* cubic Laves phase Rh₂Yb: r2SCAN meta-GGA ⟨ε2^inter⟩ (800–2500 nm) 54
* HoRuB4 (space group Pbam): r2SCAN meta-GGA ⟨ε2^inter⟩ (800–2500 nm) 20
* As₆NiP₂Ru₃ (space group P2/m, No. 10): r2SCAN meta-GGA ⟨ε2^inter⟩ (800–2500 nm) 10
* Ge₄N₃Sc₁₀ (space group I4/mmm, No. 139): r2SCAN meta-GGA ⟨ε2^inter⟩ (800–2500 nm) 22